DFT results

According to r²SCAN+rVV10, Na2AgCu3O6 [C2/m] has a unit-cell volume of 271.0 Å³ and a number of formula units Z of 2. At the r2SCAN level, Ag1 Ge1 Na1 S3 [P2_1] shows a unit-cell volume (Z = 2) of 283.8 Å³. At the r2SCAN level, Ba2CdHfO5 [Pmma] shows a unit-cell volume (Z = 2) of 297.7 Å³. According to revPBE, Al1 B1 P2 [P-4m2] has a unit-cell volume of 65.31 Å³ and a number of atoms in the cell of 4.